Computed values

Q: What does r2SCAN give for Ti3SnO8 (P2)?
A: The peak center of the strongest Raman line is 424 cm^-1, the percentage contribution of the strongest mode to the total integrated Raman intensity is 12, the scattering efficiency of the strongest Raman line is 330 ×10⁻⁹ per cm per sr, the differential Raman cross section per unit volume summed over all lines is 2700 ×10⁻⁹ per cm per sr and the average high-frequency dielectric constant ε_∞ is 5.88.

Task: estimate the r2SCAN result for BeSnN2 (Pna21).
Answer: peak center of the strongest Raman line 590 cm^-1, percentage contribution of the strongest mode to the total integrated Raman intensity 50, scattering efficiency of the strongest Raman line 1800 ×10⁻⁹ per cm per sr, differential Raman cross section per unit volume summed over all lines 3600 ×10⁻⁹ per cm per sr and average high-frequency dielectric constant ε_∞ 6.05